{"formula": "Sr₂OsO₆", "sg": "P2₁/c", "xc": "r2SCAN", "me* (12° from [100]) [mₑ]": 1.2, "electron m* (∥ b) [mₑ]": 2.0, "effective electron mass at 12° to the ab-plane normal [mₑ]": 3.1}
{"formula": "Sr₃AlSb₃", "sg": "Cmce", "xc": "r2SCAN+rVV10", "c-axis electron effective mass [mₑ]": 0.43, "electron m* (∥ b) [mₑ]": 0.46, "electron effective mass me* along the a direction [mₑ]": 0.63}